Computed values

## Al1 Mo1 N2 Ti2 in Imm2, external pressure of 4 GPa
PET-MAD-S 1.6 (machine-learned potential) results
lowest optical phonon at the zone centre (negative if imaginary): 179.8 cm⁻¹

## ZrV3C4 in Pmm2, on the lattice of TiV3C4
vdW-DF-C09 results
calculated band gap: 0.0 eV

## Pd3 S1 in Cmcm, uniaxial strain ∥ [100]: +3%, transverse dimensions constant
r²SCAN+SOC results
density of states within about 0.2 eV of the Fermi level: 0.382 states/eV per atom

## NiP2O6 in C2/c, at 600 K
r²SCAN+U results
lattice thermal conductivity: 1.6 W/(m K)
isotopically pure lattice thermal conductivity: 1.6 W/(m K)
lattice thermal conductivity in 100 nm grains: 1.5 W/(m K)
lattice thermal diffusivity: 0.53 mm²/s
isochoric heat capacity: 3.03 MJ/(m³ K)
heat capacity weighted anharmonic linewidth percent of frequency: 5.5

## Al1 B1 Pt3 in R-3c
DFT-r2SCAN results
resistivity times mean free path along worst axis: 19.5 ×10⁻¹⁶ Ω m²

## BaCuCm2O5 in P4/mbm
r²SCAN+U results
formation energy: -2.9 eV/atom

## Na1 S2 Tl1 in R3m
WC results
calculated band gap: 0.7 eV

## Sn4(PO4)3 in P63
DFT-r2SCAN results
mean Bader charge (Sn): 1.63 e
mean Bader charge (P): 3.87 e
mean Bader charge (O): -1.51 e

## Rh3VO6 in R3
r²SCAN+U results
density: 7.23 g/cm³
energy above competing phases: 41 meV/atom

## Al1 Mn2 in Cmcm
DFT-r2SCAN results
plasma frequency: 4.42 eV
rms Fermi velocity: 3.94 ×10⁵ m/s
resistivity times mean free path: 11.5 ×10⁻¹⁶ Ω m²
lowest plasma frequency: 3.60 eV
highest plasma frequency: 4.78 eV
resistivity times mean free path along best axis: 10.6 ×10⁻¹⁶ Ω m²

## Ca1 Pd6 S6 Se2 Ti1(01-12) slab in R-3
DFT-r2SCAN results
remark: perhaps lowered by a distortion
surface energy: 0.6 J/m2

## Mg3WRh4 in P4/mmm
DFT-r2SCAN results
states at the Fermi level per eV per atom of its element (W 5d): 1.13
states at the Fermi level per eV per atom of its element (Rh 4d): 0.56

## CrSi2-type niobium digermanide
DFT-r2SCAN results
bulk modulus: 155 GPa

## Ga5 Pt1 in P21/m
DFT-r2SCAN results
volume: 17 Å³/atom

## Cu1 S2 Y1 in Pnma, Cu self-interstitial (Cu_i), growth conditions giving the lowest defect formation energy
r²SCAN with HSE06 band edges results
formation energy with Fermi level at valence band top (charge +1): -0.71 eV
formation energy with Fermi level at valence band top (charge 0): 1.90 eV
formation energy with Fermi level at valence band top (charge -1): 4.56 eV

## MnFeSi in P-62m
DFT-r2SCAN results
formation energy: -0.3 eV/atom